1. a-(MgO)0.71(Al2O3)0.226(Ta2O5)0.065: HSE06 hybrid DFT (remark: a learned potential made the glass) computed energy gap including band tails 5.09 eV
2. a-(Ta2O5)0.471(SiO2)0.529: r²SCAN+rVV10 (remark: a learned potential made the glass) Cahill–Pohl κ_min at 300 K 0.74 W m-1 K-1, high-temperature k_min from the Cahill model 0.79 W m-1 K-1, longitudinal speed of sound 3.96 km s⁻¹, shear wave speed 2.30 km s⁻¹
3. KSc(SeO4)2 in C2/m: r2SCAN meta-GGA ΔE(VB1–VB2) 0.05 eV
4. Ca3Ag3Al8 in Immm: r2SCAN meta-GGA formation energy from the elements -0.29 eV atom⁻¹
5. Ba5Sr5Mg2 in C2/m: r2SCAN meta-GGA Ba 5d partial density of states at the Fermi level per eV per Ba atom 1.27, Sr 4d partial density of states at the Fermi level per eV per Sr atom 0.88
6. CuLuS2 in P3m1, #156: r²SCAN + spin-orbit coupling intrinsic electrical conductivity in the a direction divided by the relaxation time at 900 K 0.00087 ×10¹⁸ per Ω m s, σ_c/τ (undoped, 900 K) 0.00034 ×10¹⁸ per Ω m s
7. (11-21) Ge2Ir3La surface in P6/mmm, #191, terminated by a half layer of Ir over LaIr2Ge2: r2SCAN meta-GGA workfunction 4.29 eV
8. a-Si0.73Al0.27O1.36N0.34: a learned potential mass density (ρ) 2.545 g/cm³, total atomic number density 76.155 atoms/nm³, mean cation co-ordination number 4.045
9. Ge4MoNi2Si4W in C222, #21: DFT (PBEsol) wavenumber of the lowest-lying optical phonon at the Brillouin zone centre (negative if imaginary) -147.8 1/cm
10. Au2BaGa3 in P6/mmm, #191: r2SCAN meta-GGA density of states at the Fermi energy including spin-orbit interaction 0.37 per eV per atom
11. Cu4Ni2Sb3Sn3 in R32, #155, +2% biaxial strain in the (11-20) plane: DFT (PBEsol) wavenumber of the lowest-lying optical phonon at the Brillouin zone centre (negative if imaginary) 75.46 1/cm
12. BiNaSSe in R3m, #160: r²SCAN+rVV10 E_hull 3 meV per atom, cohesive energy 3.24 eV atom⁻¹, calculated density 5.72 g/cm³, formation enthalpy with spin-orbit coupling -0.791 eV atom⁻¹
13. Si2BAs in I-42d: a fit to the RPA's screening (on r²SCAN's bands) screening parameter 1.30 Å⁻¹
14. La8SbSn5 in I-4, #82: r2SCAN meta-GGA Drude plasma energy ħΩ_p 1.23 eV, square root of the mean-square Fermi velocity 1.39 ×10⁵ m/s, ρλ 50.0 ×10⁻¹⁶ Ω m², lowest plasma frequency ω_p 1.21 eV, highest plasma frequency ω_p in any direction 1.24 eV, product of resistivity and electron mean free path along the most favourable axis 48.8 ×10⁻¹⁶ Ω m²
15. Ag2Se2Yb in P-3m1, #164: r2SCAN meta-GGA Re(ε) at 633 nm 7.1, imaginary permittivity ε″ at 633 nm 2.0
16. AlMn3Ta2 in P63/mmc, #194: r2SCAN meta-GGA mean net atomic charge of Ta from Bader analysis 0.57 e, mean net atomic charge of Mn from Bader analysis -0.69 e, mean net atomic charge of Al from Bader analysis 0.93 e
17. (010) Ge2Si3Sn surface in Cm, #8, 8.0 Å film, hydrogen-capped: sX-LDA computed E_g 1.35 eV
18. BiGeTe3 in C2/m, #12: r²SCAN+rVV10 Im ε_inter at ħω = 0.5 eV 11, Im ε_inter at ħω = 0.75 eV 16, Im ε_inter at ħω = 1 eV 19, Im ε_inter at ħω = 1.25 eV 30, Im ε_inter at ħω = 1.5 eV 36, Im ε_inter at ħω = 2 eV 49
19. S4SeTeTi3 in P3m1, #156, at 8 GPa: r²SCAN+D3(BJ) DOS within ~0.2 eV of E_F 0.301 states/eV per atom
20. Sr2CoSbO6 in P21/c: r2SCAN meta-GGA Néel temperature 91 K, T_MF 147 K, paramagnetic Curie temperature θ_p -291 K, energy span of the magnon dispersion 31 meV, maximum spin-wave velocity 18 km s⁻¹, minimum spin-wave velocity 6.5 km s⁻¹; vs observed: Sr2CoSbO6 (ordered double perovskite): Néel temperature = 40 K (approximate)
21. CeF8Fe2 in Cm, #8: r²SCAN+U formation energy from the elements -3.23 eV atom⁻¹
22. CuEr3S7Sn in P63, #173, magnesium substitutional on erbium (Mg_Er), in the growth that favours it most: r²SCAN with HSE06 band edges (remark: further charges may be stable) defect formation energy at mid-gap 0.92 eV
23. Ag2Au2Zn7 in Imm2, #44: r2SCAN meta-GGA Im ε_inter at ħω = 0.5 eV 81, Im ε_inter at ħω = 0.75 eV 42, Im ε_inter at ħω = 1 eV 34, Im ε_inter at ħω = 1.25 eV 29, Im ε_inter at ħω = 1.5 eV 30, Im ε_inter at ħω = 2 eV 23
24. O5SiSr3 in P4/ncc, #130: HSE06 hybrid DFT computed minimum direct band gap 5.59 eV, computed SOC-corrected band gap 5.56 eV
25. Hf3N6Sc2Ti in C2/m, #12: r2SCAN meta-GGA magnitude of the Ti quadrupole coupling constant 2.91 MHz, highest-frequency Ti NQR line 0.624 MHz
26. Ba3Bi4Pd4 in Immm, #71: r²SCAN+rVV10 resistivity × MFP, worst axis 57.3 ×10⁻¹⁶ Ω m²
27. Mg3ZnO4 in Pmmm, (001) surface, ending in half a plane of ZnO over MgO: r2SCAN meta-GGA vertical relaxation of surface zinc (negative towards the centre of the slab) -0.18 Å, vertical relaxation of surface oxygen (negative towards the centre of the slab) -0.10 Å
28. AuNiPdSc in I-4m2, #119: r2SCAN meta-GGA average interband contribution to Im(ε) in the 800–2500 nm range 24
29. Al3Ga8In3 in Immm, #71: r2SCAN meta-GGA In 5s orbital occupancy per atom 1.3, In 5s-band center vs. E_F (occupied states) -4.21 eV, In 5p orbital occupancy per atom 1.5, In 5p-band center vs. E_F (occupied states) -4.30 eV, Ga 4s orbital occupancy per atom 1.2, Ga 4s-band center vs. E_F (occupied states) -5.84 eV
30. AgIn5Se8 in P-42m: r²SCAN+rVV10 formation energy from the elements -0.62 eV atom⁻¹
31. GaMn2MoN in P4/mmm, #123: r2SCAN meta-GGA formation energy from the elements -0.38 eV atom⁻¹
32. Cu2Hg0.75Fe0.25SiS4 in Pmn21, #31, random mixed crystal: r2SCAN meta-GGA mean Hg–S NN distance 2.57 Å, mean Fe–S NN distance 2.36 Å